Formula & Symmetry & Case & Functional & Result \\
\hline
B8 aluminium arsenide & - & - & DFT (PBEsol) & lowest zone-center optical phonon frequency (negative if imaginary) 156.8 cm⁻¹ \\
AlB2-type zirconium boride & - & +4.5% shear strain between [11-20] and [1-100] & HSE06 hybrid DFT & lowest zone-center optical phonon frequency (negative if imaginary) 449.9 cm⁻¹ \\
fluorite-type strontium dichloride & Fm$\bar{3}$m, #225 & -0.8% uniaxial strain along [110] & MACE-MPA-0+D3(BJ) (machine-learned potential) & lowest zone-center optical phonon frequency (negative if imaginary) 133.3 cm⁻¹ \\
Cl$_6$K$_2$LaRb & R3, rhombohedral & +4.5% uniaxial strain parallel to [0001] & DFT (PBEsol) & lowest zone-center optical phonon frequency (negative if imaginary) 49.75 cm⁻¹; mean clamped-ion dielectric constant 2.434; direction-averaged n(0) 1.560; linear birefringence (e-ray index minus o-ray index) 0.001 \\
La2PdCu & Amm2 & - & DFT (PBEsol) & lowest zone-center optical phonon frequency (negative if imaginary) 71.57 cm⁻¹ \\
Heusler TiNi$_{2}$Ga & Fm$\bar{3}$m, #225 & - & DFT-LDA & lowest zone-center optical phonon frequency (negative if imaginary) 122.8 cm⁻¹ \\
Sb$_{8}$SeS$_{5}$Te$_{6}$ & Pm, #6 & - & PET-OMat-S+D3(BJ) (machine-learned potential) & lowest zone-center optical phonon frequency (negative if imaginary) 18.78 cm⁻¹ \\
lithium platinate & C2/m, #12 & at 15 GPa & r2SCAN+D3(BJ) & lowest zone-center optical phonon frequency (negative if imaginary) 169.6 cm⁻¹; mean clamped-ion dielectric constant 5.123; direction-averaged n(0) 2.264 \\